First-principles data

Formula	Space group	Method	Remark	Result	observed
Mg5P3	R-3m	r2SCAN+rVV10	-	ρ_calc 2.30 g/cc; formation energy ΔEcp relative to the most competing phases 152 meV per atom; atomisation energy per atom 3.08 eV/atom; DOS at the Fermi level 0.30 per eV per atom	-
HfNbC	R3m	r2SCAN	-	ρ_calc 10.33 g/cc; mean nearest-neighbour distance 2.211 Å; cell parameter a 3.213 Å; lattice constant c 15.29 Å; average of the 3 shortest interatomic distances from the Hf site 2.264 Å	-
B2 VFe	-	r2SCAN	-	ρ_calc 7.01 g/cc; atomisation energy per atom 4.71 eV/atom; DOS at the Fermi level 0.804 per eV per atom	-
Cs4SiTe4	P-43n	r2SCAN+rVV10	-	ρ_calc 4.16 g/cc; formation energy ΔEcp relative to the most competing phases -10 meV per atom; atomisation energy per atom 3.04 eV/atom	-
keatite (SiO2)	-	r2SCAN	-	ρ_calc 2.44 g/cc; formation energy ΔEcp relative to the most competing phases 11 meV per atom; atomisation energy per atom 6.46 eV/atom	SiO2 (crystalline silica): density = 2.66 g/cm³; SiO2 (phase not stated): cohesive energy = 445.8 kcal/mol (crystalline)
Ca32Ti7TaN32	P1	r2SCANh	-	ρ_calc 3.29 g/cc	-
Na2ZrSiO5	P21/c	r2SCAN	-	ρ_calc 3.61 g/cc; formation energy ΔEcp relative to the most competing phases -9 meV per atom; atomisation energy per atom 5.93 eV/atom	Na2ZrSiO5 (phase not stated): density = 3.605 g/cm³ (single crystal, temperature printed as 240°)
LaPdSiH	P-6m2	r2SCAN	-	ρ_calc 6.79 g/cc; formation energy ΔEcp relative to the most competing phases 137 meV per atom; atomisation energy per atom 4.50 eV/atom; DOS at the Fermi level 0.49 per eV per atom	-
CdC2O4	P21/c	r2SCAN	-	ρ_calc 4.03 g/cc; formation energy ΔEcp relative to the most competing phases 86 meV per atom; atomisation energy per atom 5.23 eV/atom	-
Os2AlSi2	I4/mmm	vdW-DF-cx	-	ρ_calc 11.53 g/cc; formation energy ΔEcp relative to the most competing phases 100 meV per atom; DOS at the Fermi level 0.64 per eV per atom	-
Li4NbO5	P-1	r2SCAN	-	ρ_calc 3.58 g/cc; formation energy ΔEcp relative to the most competing phases 97 meV per atom; atomisation energy per atom 5.01 eV/atom	-
PdHfO4	Pca21	r2SCAN	-	ρ_calc 8.85 g/cc; formation energy ΔEcp relative to the most competing phases 44 meV per atom; atomisation energy per atom 5.72 eV/atom	-
amorphous Fe84Co6B10 alloy	-	r2SCAN	a learned potential made the glass	density d 7.56 g/cc	-
Pt2TeSe4	P21/m	r2SCAN+rVV10	-	ρ_calc 8.64 g/cc; formation energy ΔEcp relative to the most competing phases 15 meV per atom; atomisation energy per atom 4.02 eV/atom; DOS at the Fermi level 0.07 per eV per atom	-
PbZr4S8	R-3m	r2SCAN+rVV10	-	ρ_calc 4.31 g/cc; formation energy ΔEcp relative to the most competing phases 40 meV per atom; atomisation energy per atom 5.58 eV/atom; DOS at the Fermi level 0.40 per eV per atom	-
Hf3TiN4	R-3m	r2SCAN	-	ρ_calc 11.95 g/cc; formation energy ΔEcp relative to the most competing phases 43 meV per atom; atomisation energy per atom 7.25 eV/atom; DOS at the Fermi level 0.32 per eV per atom	-
Zn30GeTe24S5	C2	HSEsol	-	ρ_calc 5.56 g/cc; formation energy ΔEcp relative to the most competing phases 62 meV per atom	-
a-Ge27Sb7Te10Se56	-	r2SCAN+rVV10	a learned potential made the glass	volumetric mass density 4.532 g/cc; elastic modulus 17.385 GPa; average CN 2.620; average distance between bonded atoms 2.461 Å; ΔE_form -0.163 eV/atom	-
FeZn7	Fm-3m	r2SCAN	-	ρ_calc 7.86 g/cc; formation energy ΔEcp relative to the most competing phases 27 meV per atom; atomisation energy per atom 1.86 eV/atom; DOS at the Fermi level 0.28 per eV per atom	FeZn7 (δ1, P63/mmc): density = 7.25 g/cm³
Ba2Mg3F10	C2/m	r2SCAN	-	ρ_calc 4.51 g/cc; formation energy ΔEcp relative to the most competing phases -3 meV per atom; atomisation energy per atom 5.19 eV/atom	-
amorphous Hf56Ta44 oxide	-	r2SCAN+rVV10	a learned potential made the glass	density d 8.40 g/cc	-
Pt2Ru2GeSi3	Pm	r2SCAN	-	ρ_calc 10.72 g/cc; mean nearest-neighbour distance 2.416 Å; cell parameter a 5.663 Å; unit cell dimension b 3.218 Å; lattice constant c 6.370 Å; lattice angle β of the conventional cell 90.19 °	-
Al3Ni4	I4/mmm	r2SCAN	-	ρ_calc 6.315 g/cc; mean nearest-neighbour distance 2.410 Å; cell parameter a 2.957 Å; lattice constant c 18.99 Å; d_avg (Al site to first-shell neighbours) 2.648 Å	-
WCuGe24Si32P6	P1	r2SCAN	-	ρ_calc 3.82 g/cc; formation energy ΔEcp relative to the most competing phases 115 meV per atom; atomisation energy per atom 4.23 eV/atom; DOS at the Fermi level 0.00 per eV per atom	-
SbAs	R-3m	rev-vdW-DF2	-	ρ_calc 5.86 g/cc; DOS at the Fermi level 0.17 per eV per atom	SbAs (allemontite, R-3m): density = 6 g/cm³
Fe5Ni	Cmmm	r2SCAN	-	ρ_calc 8.04 g/cc; formation energy ΔEcp relative to the most competing phases 1 meV per atom; atomisation energy per atom 4.72 eV/atom; DOS at the Fermi level 0.41 per eV per atom	-
RaMnPF	P4/nmm	r2SCAN	-	ρ_calc 6.25 g/cc; formation energy ΔEcp relative to the most competing phases -5 meV per atom; atomisation energy per atom 4.40 eV/atom	-
TaZrW2C3	R3m	r2SCAN	-	ρ_calc 13.04 g/cc; mean nearest-neighbour distance 2.179 Å; cell parameter a 3.114 Å; lattice constant c 30.75 Å; average of the 3 shortest interatomic distances from the Zr site 2.259 Å	-
Cs3MnO4	I-42m	r2SCAN+U	-	ρ_calc 4.50 g/cc	-
NdZr3Ta2	Pmm2	r2SCAN	-	ρ_calc 9.31 g/cc; formation energy ΔEcp relative to the most competing phases 70 meV per atom; DOS at the Fermi level 1.06 per eV per atom	-